DFT results

Q: What does SevenNet-0 (machine-learned potential) give for ZnMgGe2O6 (Cm)?
A: The unit cell volume is 226.7 Å³, the number of formula units Z is 2 and the volume per atom is 11.34 Å³.

Task: estimate the r2SCAN result for C54 titanium disilicide.
Answer: unit cell volume (Z = 8) 335.2 Å³

Task: estimate the mBEEF result for PdAg (Pmmn).
Answer: unit cell volume (4 atoms) 64.09 Å³ and volume per atom 16.02 Å³

Q: What does MACE-MPA-0 (machine-learned potential) give for AuCu3-type ScIn3 (Pm-3m)?
A: The cell volume V (Z = 1) is 93.33 Å³.

Q: What does PBE+D3(BJ) give for Ga2SeS (R3m)?
A: The cell volume V (hexagonal axes) is 549.2 Å³, the number of atoms in the cell is 24 and the volume per atom is 22.88 Å³.

Task: estimate the HSE06+D3 result for PbSb2Te4 (R-3m).
Answer: unit cell volume (hexagonal axes) 652.7 Å³ and number of formula units Z 3

Task: estimate the optB88-vdW result for PtLaGe2Si (I4mm).
Answer: conventional cell volume 201.8 Å³ and number of formula units Z 2

Task: estimate the LDA result for Ni5Co3Si3Ge (Pm).
Answer: unit cell volume 124.5 Å³ and number of atoms in the cell 12

Q: What does PBEsol give for YTi2Mn3 (P4/mmm)?
A: The cell volume is 89.06 Å³ and the number of atoms in the cell is 6.

Q: What does PET-MAD-S 1.6 (machine-learned potential) give for Ta (Im-3m)?
A: The unit cell volume (2 atoms) is 36.27 Å³.

Task: estimate the r2SCAN result for Cu2TbLiP2 (P-3m1).
Answer: unit cell volume 90.00 Å³ and number of formula units Z 1

Task: estimate the rev-vdW-DF2 result for Nb3Se2 (Fmmm).
Answer: cell volume 387.5 Å³ and number of formula units Z 4